First-principles data

Within r2SCAN, Sc3ZrCu4 (space group P4/mmm) is found to have a volume scaling exponent of the magnetic moment of -0.08 and a modulus of hydrostatic compression of 101 GPa.

The (10-17) surface of Sc2SiTe (space group R-3m) was studied in r2SCAN, where its E_surf equals 0.81 J m⁻².

Within HSE06, KCuS4 (space group C2/c) is found to have a calculated band gap of 2.63 eV.

Within r2SCAN, Y2Pd3PtAl4 (space group P-4m2) is found to have an interband ε_2 at 3 eV of 4.7 and an interband ε_2 at 5 eV of 7.0.

Within r²SCAN+rVV10, Na2SnBr6 (space group P-31m) is found to have a hull distance of 8 meV atom⁻¹, an atomisation energy per atom of 2.84 eV atom⁻¹, a calculated density of 3.85 g/cc and an energy of formation including the spin-orbit interaction of -1.214 eV atom⁻¹.

Ca2Pt3As (space group R-3m) was studied in r2SCAN, where its electric field gradient (EFG) V_zz at calcium nuclei equals -1.04 ×10²¹ V/m², its quadrupole asymmetry parameter for calcium equals 0.00, its Ca quadrupolar coupling magnitude equals 1.03 MHz, its highest nuclear quadrupole resonance frequency of calcium equals 0.220 MHz, its electric field gradient (EFG) V_zz at arsenic nuclei equals 10.1 ×10²¹ V/m² and its quadrupole asymmetry parameter for arsenic equals 0.00.

ScInSnF6 (space group P3m1) was studied in r²SCAN+rVV10, where its upper bound on the polarization switching barrier equals 257 meV atom⁻¹, its upper bound to the double-well depth of the polar distortion equals 257 meV atom⁻¹, its upper bound on the ideal switching field equals 51.4 MV/cm and its E_nonpolar − E_polar equals 257 meV atom⁻¹.

Within the study of adsorption in BEEF-vdW (on RPBE's structures), the (112) surface of LaPt2Al2 (space group P4/nmm) (slab: large) is found to have a BEEF-vdW ensemble standard deviation of the CO adsorption energy of 0.14 eV.